Simulation summary

When YMn4B4 [P2/c] is calculated with r2SCAN, the energy above hull is 78 meV/atom, the cohesive energy is 5.02 eV/atom, the states at Fermi level is 0.33 per eV per atom, the unenhanced Sommerfeld coefficient is 7.11 mJ/(mol K²) and the density is 5.90 g/cm³. We ran r2SCAN on YPtGa$_6$ [No. 123] and found that its energy above hull is 15 meV/atom, its cohesive energy is 3.88 eV/atom, its states at Fermi level is 0.26 per eV per atom, its unenhanced Sommerfeld coefficient is 4.96 mJ/(mol K²), its density is 7.93 g/cm³ and its formation energy with spin-orbit coupling is -0.525 eV/atom. When La$_2$In$_3$N$_5$ [No. 31] is calculated with PET-MAD, harmonic, on a structure that the potential relaxed and DFT didn't, the ratio of the lowest phonon gap's upper edge to its lower (1 if there is no gap) by a learned potential is 1, the zero-point energy by a learned potential is 53.1 meV per atom and the vibrational entropy at 298 K by a learned potential is 254 J/(mol K). We ran PBEsol+DMFT on Co$_3$SiGe$_2$ [No. 164] and found that its electronic heat capacity coefficient γ is 26.316 mJ/(mol K²). We ran r2SCAN on MgIrSi [No. 62] and found that its energy above hull is 0.0 meV/atom, its cohesive energy is 5.26 eV/atom, its states at Fermi level is 0.35 per eV per atom, its unenhanced Sommerfeld coefficient is 2.46 mJ/(mol K²), its density is 8.81 g/cm³ and its formation energy with spin-orbit coupling is -0.745 eV/atom. We ran PBEsol+DMFT on a sheet of NbTe2 [P63/mmc] (3 layers) and found that its electronic heat capacity coefficient γ is 5.634 mJ/(mol K²). We ran r2SCAN on La2RhIr [P21/m] and found that its energy above hull is 41 meV/atom, its cohesive energy is 5.87 eV/atom, its states at Fermi level is 0.32 per eV per atom, its unenhanced Sommerfeld coefficient is 3.00 mJ/(mol K²), its density is 10.02 g/cm³ and its formation energy with spin-orbit coupling is -0.745 eV/atom. We ran r2SCAN on Sr$_3$Ga$_2$Ge$_4$ [No. 12] and found that its energy above hull is 27 meV/atom, its cohesive energy is 3.54 eV/atom, its states at Fermi level is 0.41 per eV per atom, its unenhanced Sommerfeld coefficient is 8.73 mJ/(mol K²) and its density is 5.08 g/cm³. We ran r2SCAN+rVV10 on amorphous (Nb$_2$O$_5$)$_{0.265}$(WO$_3$)$_{0.529}$(Ta$_2$O$_5$)$_{0.206}$ (remark: a learned potential made the glass; the cells have voids) and found that its vibrational entropy at 300 K is 2.50 k_B per atom and its zero-point energy is 73.0 meV/atom. We ran r2SCAN on Sr$_2$Ir$_4$SbAs$_3$ [No. 115] and found that its energy above hull is 108 meV/atom, its cohesive energy is 4.91 eV/atom, its states at Fermi level is 0.42 per eV per atom, its unenhanced Sommerfeld coefficient is 10.0 mJ/(mol K²), its density is 10.98 g/cm³ and its formation energy with spin-orbit coupling is -0.575 eV/atom. When ScSb$_3$S$_6$ [No. 11] is calculated with r2SCAN+rVV10, the isochoric heat capacity (50 K) is 70 J/(mol K), the isochoric heat capacity (100 K) is 145 J/(mol K), the isochoric heat capacity (200 K) is 210 J/(mol K), the isochoric heat capacity (298 K) is 230 J/(mol K), the isochoric heat capacity (600 K) is 244 J/(mol K) and the isochoric heat capacity (1000 K) is 248 J/(mol K). We ran PBEsol+DMFT on CrFe2Ru [I-4m2] and found that its electronic heat capacity coefficient γ is 26.904 mJ/(mol K²). We ran r2SCAN+rVV10 on amorphous Si65La35 oxynitride with 43% N (remark: a learned potential made the glass) and found that its vibrational entropy at 300 K is 2.00 k_B per atom and its zero-point energy is 89.3 meV/atom. When Ca$_2$Rh$_3$IrSn$_4$ [No. 115] is calculated with r2SCAN, the energy above hull is 21 meV/atom, the cohesive energy is 4.68 eV/atom, the states at Fermi level is 0.49 per eV per atom, the unenhanced Sommerfeld coefficient is 11.5 mJ/(mol K²), the density is 8.23 g/cm³ and the formation energy with spin-orbit coupling is -0.607 eV/atom. When Y$_3$AsSe$_2$ [No. 71] is calculated with r2SCAN, the energy above hull is 0.0 meV/atom, the cohesive energy is 5.38 eV/atom, the states at Fermi level is 0.39 per eV per atom, the unenhanced Sommerfeld coefficient is 5.58 mJ/(mol K²) and the density is 5.71 g/cm³. We ran r2SCAN on ZrTi$_2$CuN [No. 123] and found that its energy above hull is 91 meV/atom, its cohesive energy is 5.60 eV/atom, its states at Fermi level is 0.50 per eV per atom, its unenhanced Sommerfeld coefficient is 5.90 mJ/(mol K²) and its density is 5.99 g/cm³.